First-principles data

V₃O₄ (I4₁md, #109) | r²SCAN+U | net moment: 0.00 μB/formula unit
Li₂UN₂ (I4₁/amd, #141) | PBE | net moment: 1.99 μB/formula unit